Simulation summary

formula; symmetry; case; functional; result
La4PtAg3; P4/mmm; -; r2SCAN; "ΔE_hull 44 meV/atom; cohesive energy 4.24 eV/atom; electronic DOS g(EF) 0.86 per eV per atom; Sommerfeld parameter γ from the bare DOS at EF 16.32 mJ/(mol K²); ρ 8.30 g/cm^3; E_form (SOC) -0.478 eV/atom"
(10-10) Ti6CoSe2 surface; P-62m; 11.9 Å thick film; PBEsol+DMFT; electronic specific heat coefficient Cel/T 47.151 mJ/(mol K²)
SrY3Rh8; R3m; -; r2SCAN; "ΔE_hull 2 meV/atom; cohesive energy 5.45 eV/atom; electronic DOS g(EF) 0.54 per eV per atom; Sommerfeld parameter γ from the bare DOS at EF 15.4 mJ/(mol K²); ρ 9.12 g/cm^3"
ZrTi4Ir; C2/m; -; PBEsol+DMFT; electronic specific heat coefficient Cel/T 21.246 mJ/(mol K²)
Mg2ZnF6; P-3m1; -; r2SCAN; "CV at 50 K 21.6 J/(mol K); CV at 100 K 72.9 J/(mol K); CV at 200 K 151.2 J/(mol K); CV at 298 K 184.5 J/(mol K); CV at 600 K 213.3 J/(mol K); CV at 1000 K 220.5 J/(mol K)"
hexagonal ZrO; P-62m; -; r2SCAN; "CV at 50 K 3.4 J/(mol K); CV at 100 K 14.4 J/(mol K); CV at 200 K 31.6 J/(mol K); CV at 298 K 39.8 J/(mol K); CV at 600 K 47.0 J/(mol K); CV at 1000 K 48.8 J/(mol K)"
Ca2RhPd3As4; P-4m2; -; r2SCAN; "ΔE_hull 82 meV/atom; cohesive energy 4.11 eV/atom; electronic DOS g(EF) 0.57 per eV per atom; Sommerfeld parameter γ from the bare DOS at EF 13.4 mJ/(mol K²); ρ 7.08 g/cm^3"
MgZnO2; I-42d; -; r2SCAN; "CV at 50 K 10.0 J/(mol K); CV at 100 K 28.0 J/(mol K); CV at 200 K 58.4 J/(mol K); CV at 298 K 75.6 J/(mol K); CV at 600 K 92.4 J/(mol K); CV at 1000 K 97.2 J/(mol K)"